Calculated properties

Ag2CuAsSe4 (I-4)
functional: r2SCAN with spin–orbit coupling
remark: The undoped crystal's own electrons and holes change the coefficient by 10 μV/K or more up to 10¹⁹ per cm³ at 300 K, up to 10²⁰ at 600 K and up to 10²⁰ at 900 K, and the second set's often at heavier doping and lower temperature too. Those values, of which some even have their sign reversed, hang on the gap, and on giving electrons and holes the same relaxation time. r2SCAN can close a real gap. HSE06 gives these bands a gap of 0.41 eV
undoped Seebeck coefficient (300 K): -50 μV/K
undoped Seebeck coefficient (600 K): -24 μV/K
undoped Seebeck coefficient (900 K): -1 μV/K

Ba$_{2}$Hf$_{3}$O$_{8}$ (C2/m), O vacancy, 8j site at (0.09, 0.22, 0.89)
functional: HSE06
transition level above valence band (+2/+1): 3.41 eV
transition level below conduction band (+2/+1): 2.29 eV
transition level above valence band (+1/0): 4.42 eV
transition level below conduction band (+1/0): 1.28 eV
transition level above valence band (0/-1): 5.54 eV
transition level below conduction band (0/-1): 0.16 eV

orthorhombic LaScO3 (Pnma)
functional: r2SCAN
energy above hull: 0.0 meV/atom
cohesive energy: 7.13 eV/atom
density: 5.78 g/cm³
observed: density = 5.786 g/cm³ (perovskite, from unit-cell volume)

TlCaTeI (R3m)
functional: r2SCAN+rVV10
electron density of states mass: 3.8 m_e
effective density of conduction states at 300 K: 1.9e+20 per cm³
distance to the next conduction band: 0.40 eV
hole mass: 0.53 m_e
hole density of states mass: 0.55 m_e
effective density of valence states at 300 K: 1e+19 per cm³

CoNiCu (P4mm), (110) surface, 6.9 Å film
functional: PBEsol
net moment: 0.79 μB per atom

BeHg3TeS3 (R3m), -1.6% uniaxial strain along [1-100]
functional: HSE06
remark: without LO-TO splitting
top optical phonon: 508 cm⁻¹

LaY$_{2}$ScO (P4/mmm)
functional: r2SCAN
interband ε2 (0.5 eV): 65
interband ε2 (0.75 eV): 42
interband ε2 (1 eV): 28
interband ε2 (1.25 eV): 27
interband ε2 (1.5 eV): 23
interband ε2 (2 eV): 15

LiTl$_{4}$Ni$_{4}$O$_{12}$ (P1)
functional: r2SCAN+U
field gradient Vzz (Li): -0.159 ×10²¹ V/m²
field gradient's asymmetry (Li): 0.82
quadrupole coupling size (Li): 0.153 MHz
highest NQR line (Li): 0.085 MHz

TaWMoC$_{3}$ (R3)
functional: HSE06
calculated band gap: 0.00 eV

4H-SiC (P63mc), Ga on Si's site next to a vacancy of Si
functional: HSE06
remark: Ga_Si–v_Si(-4) may not be converged; Ga_Si–v_Si can rearrange into a lower defect; shallow levels aren't counted
lowest stable charge: -4 e

Ho$_{4}$SnTe$_{3}$ (I4/mmm), (100) surface plane
functional: r2SCAN+rVV10
work function: 3.24 eV

NiScSbO$_{5}$ (P3c1)
functional: r2SCAN+U
density: 5.76 g/cm³

Ba$_{3}$Fe$_{2}$O$_{5}$Te (P4/mmm)
functional: r2SCAN
rms displacement at 298 K (Te, c): 0.104 Å
rms displacement at 298 K (Te, perpendicular to c): 0.085 Å

MgMnPd$_{6}$ (I4mm)
functional: r2SCAN
bulk modulus: 151 GPa

HfPt$_{2}$S$_{2}$Se$_{4}$ (C2/m), atomically thin sheet, layer number N = 1
functional: r2SCAN+D3(BJ)
cleavage energy: 0.38 J/m²

calcium disulfide (Immm)
functional: HSE06
energy of formation: -1.38 eV per atom